DFT results

* dolomite CaMgC2O6 in R-3, +1.6% uniaxial strain parallel to [11-20]: r2SCAN theoretical energy band gap 5.86 eV
* LiAgGa2Po4 in I-4: HSE06+D3 net magnetic moment μ 0.00 Bohr magnetons per atom
* CsMn(SeO4)2 in C2/m: HSE06 theoretical energy band gap 2.81 eV
* Cu2HgSiTe2Se2 in C2, V_Se, at the allowed chemical potentials that minimize its formation energy: r2SCAN+rVV10 with HSE06 band edges formation energy ΔE_f with the Fermi level at the center of the bandgap 1.23 eV